DFT results

r²SCAN+U+rVV10 predicts that RbCdVBr6 (C2) has a main component V_zz of the EFG tensor at Rb of -2.20 ×10²¹ V/m², an electric field gradient asymmetry η at the rubidium nucleus of 0.07, a magnitude of e²qQ/h at the Rb site of 7.11 MHz, a highest Rb NQR frequency of 3.56 MHz, a main component V_zz of the EFG tensor at Cd of 1.41 ×10²¹ V/m² and an electric field gradient asymmetry η at the cadmium nucleus of 0.77.
r2SCAN gives Gd2YNiPt2Sn3 (Amm2) an average volume per atom of 21.2 Å3/atom.
r²SCAN+SOC gives conduction electrons in SnS2 (Fd-3m, no. 227) a Seebeck coefficient S at T = 600 K and doping concentration 1e+18 cm⁻³ of -578 uV/K, a Seebeck coefficient S at T = 600 K and doping concentration 1e+19 cm⁻³ of -381 uV/K, a Seebeck coefficient S at T = 600 K and doping concentration 1e+20 cm⁻³ of -192 uV/K and a Seebeck coefficient S at T = 600 K and doping concentration 1e+21 cm⁻³ of -59 uV/K.
HSE06 gives CsEu(NH2)3 (C2/c, no. 15) a calculated band gap of 0.53 eV.
r2SCAN predicts that Zr4O (Cmce, no. 64) has a Drude plasma energy ħΩ_p of 3.03 eV, a r.m.s. Fermi speed of 3.39 ×10⁵ m/s, a figure of merit ρ_0λ of 19.0 ×10⁻¹⁶ Ω m², a ħω_p,min of 2.56 eV, a highest plasma frequency ω_p in any direction of 3.61 eV and a resistivity–mean free path product along the best axis of 13.2 ×10⁻¹⁶ Ω m².
r2SCAN gives Sr2HfAsO6 (P21/c, no. 14) a mean As-site bond distance (CN = 6) of 1.992 angstrom.
PBEsol+DMFT predicts that SrCoGaO6 (P-31c) has a largest local d moment surviving at long times in the paramagnet of 1.508 Bohr magnetons and a max. d-shell μ_inst of 2.176 Bohr magnetons.
r2SCAN predicts that MgPdAg (P63/mmc, no. 194) has a mean Bader basin volume V_Bader of Mg of 5.7 Å^3, a mean Bader basin volume V_Bader of Pd of 23.8 Å^3 and a mean Bader basin volume V_Bader of Ag of 19.9 Å^3.
PBEsol+DMFT at 600 K with a fixed double counting gives YMgCo2Ni2 (Imm2, no. 44) a smaller of the magnetic-ion shares of the valence and conduction band edge states in DMFT, taken as 0 when no gap exists or a wide band sets it of 0.00 % and a DMFT average long-lived local moment per Co atom of 0.64 Bohr magnetons.
r2SCAN gives AlGaAs2(001) covered by Sc3Si5 an interfacial energy of 0.25 J/m².
WC gives Au2Ag6Sb (Immm) (remark: doubtful: it includes the strain energy of another functional's geometry) an enthalpy of formation of 0.02 eV atom⁻¹.
r2SCAN predicts that Ca2In2O5 (Pnma, no. 62) has a bulk modulus K of 109 GPa.
r²SCAN+U predicts that Ca2TiVO6 (P21/m, no. 11) has a m*_h (7° off [10−1]) of 3.1 mₑ, a b-axis hole mass m_h,b of 7.0 mₑ and a m*_h (6° off [101]) of 31 mₑ.
PBEsol gives LaCrF6 (Fm-3m) (remark: doubtful) an average electron effective mass of 1.76 mₑ.
r2SCAN gives YPd2Bi (Fm-3m) an unscreened Drude plasma energy of 3.39 eV, a ħω of the lowest plasmon of 12.26 eV, a plasmonic FOM (−Re ε/Im ε) at 633 nm of 0.73, an absorptance averaged over the solar spectrum in the opaque limit of 45 %, a daylight transmission at 10 nm thickness of 37 % and a ⟨ε_2^inter⟩ (800–2500 nm) of 30.
r2SCAN predicts that Zr6TiBi2 (P-62m) has a 4d-projected local density of states at the Fermi level per eV per zirconium atom of 0.59, a 3d-projected local density of states at the Fermi level per eV per titanium atom of 0.67, a 6s-projected local density of states at the Fermi level per eV per bismuth atom of 0.003 and a 6p-projected local density of states at the Fermi level per eV per bismuth atom of 0.063.
r²SCAN shifted to the HSE06 gap gives Pr2W2O9 (P21/c, no. 14) a long-wavelength refractive index of 2.15, an optical permittivity ε_opt of 4.64, a refractive index at a wavelength of 589 nm of 2.21, a long-wavelength birefringence of 0.108, a double refraction for 589 nm light of 0.125 and an Abbe number V_d of 29.
HSE06 predicts that ZnCoGeO4 (P4122) has an optical permittivity ε_opt of 3.82, a refractive index (RI) of 1.95, a birefringence of 0.002, a sub-bandgap reflectance of 0.104 and a high-frequency polarizability α_∞ of 8.40 Å³ per formula unit.
r2SCAN predicts that Au5CdAl2 (Immm, no. 71) has a shortest Au–Al bond length of 2.55 angstrom and a shortest Au–Cd bond length of 2.83 angstrom.
r²SCAN+U predicts that PbMnPuO5 (P-1, no. 2) has a magnetic moment at the Mn site of 3.84 Bohr magnetons.
HSE06 gives PbNb2O6 (C2/m) a calculated band gap of 3.85 eV.
r²SCAN+rVV10 predicts that glassy Zr–Ti–O (29.3 at.% Zr, 4 at.% Ti and 66.7 at.% O) (remark: a learned potential made the glass) has a material density of 5.298 g/cc, a tensile modulus of 140.558 GPa, a ⟨CN_cation⟩ of 6.429, a mean bond distance of 2.114 angstrom and a formation energy of -3.617 eV atom⁻¹.
PBEsol gives Ba3CaRu2Se9 (P-3m1, no. 164) an average volume per atom of 26.0 Å3/atom.
r2SCAN gives MnCoCuZn (F-43m, no. 216) an average volume per atom of 12.3 Å3/atom.